Simulation summary

According to r²SCAN, the Vac(S)^{0} defect in vanadium sulfide V5S4 in I4/m (sulfur chemical potential at its upper limit) has a formation energy without structural relaxation of 4.09 eV and a change in net magnetisation of 1 μ_B.
According to r²SCAN, the V(O)^{0} defect in calcium scandium germanate garnet (oxygen chemical potential at its upper limit) has a formation energy without structural relaxation of 5.19 eV and a change in net magnetisation of 0.0 μ_B.
According to r²SCAN, the V(Hf)^{0} defect in B1 hafnium carbide (hafnium chemical potential at its upper limit) has a formation energy without structural relaxation of 10.50 eV.
According to r²SCAN, the V(Sn)^{0} defect in tin germanide SnGe3 in P-4m2 (tin chemical potential at its upper limit) has a formation energy without structural relaxation of 3.34 eV.
According to r²SCAN, a neutral Ca vacancy in rock-salt CaO in Fm-3m (Ca-rich) has a formation energy without structural relaxation of 10.53 eV.
At the r²SCAN level, the V(Ru)^{0} defect in yttrium ruthenium silicide Y3RuSi3 in C2/m (ruthenium chemical potential at its upper limit) shows a formation energy without structural relaxation of 2.76 eV.
At the r²SCAN level, a neutral Pt vacancy in HfMn2Pt9 in P4/mmm (site 1c at 0.5 0.5 0, Pt-rich) shows a formation energy without structural relaxation of 1.96 eV and a change in net magnetisation of -0.3 μ_B.
At the r²SCAN level, the V(Pd)^{0} defect in barium palladium hydride Ba2PdH4 in Pnma (palladium chemical potential at its upper limit) shows a formation energy without structural relaxation of 1.71 eV and a change in net magnetisation of 0.0 μ_B.
At the r²SCAN level, the V(Si)^{0} defect in manganese ruthenium silicide Mn2RuSi in F-43m (silicon chemical potential at its upper limit) shows a formation energy without structural relaxation of 2.81 eV and a change in net magnetisation of 0.7 μ_B.
According to r²SCAN, the V(Pd)^{0} defect in Ni3Ti-type ZrPd3 (6g site at (0.5, 0, 0), under Pd-rich conditions) has a formation energy without structural relaxation of 2.24 eV and a change in net magnetisation of 0.0 μ_B.
According to r²SCAN, a neutral Ti vacancy in AlTi7N8 in Fm-3m (site 4b at 0.5 0.5 0.5, Ti-rich) has a formation energy without structural relaxation of 3.14 eV and a change in net magnetisation of 0.0 μ_B.
According to r²SCAN, the V(Cu)^{0} defect in α-copper niobate (copper chemical potential at its upper limit) has a formation energy without structural relaxation of 4.72 eV.